Simulation summary

Formula & Space group & Method & Result \\
\hline
As₂S & P-1, No. 2 & r²SCAN+rVV10 & volume 24.5 Å³ per atom \\
3R-AlCuO₂ & - & rigid-ion Morse (force field) & elastic constant C11 288.9 GPa; elastic constant C12 107.0 GPa; elastic constant C13 52.28 GPa; elastic constant C33 778.8 GPa; elastic constant C44 -28.58 GPa \\
Li2RuH8 & P1 & r²SCAN+rVV10 & formation energy -0.23 eV per atom \\
YCo3B2 & P6/mmm & GGA-PBEsol & density of states within about 0.4 eV of the Fermi level 0.645 states/eV per atom; shear modulus (Hill average) 132.0 GPa; Young's modulus (Hill average) 331.4 GPa; elastic constant C11 414.2 GPa; elastic constant C12 105.0 GPa; elastic constant C13 166.5 GPa \\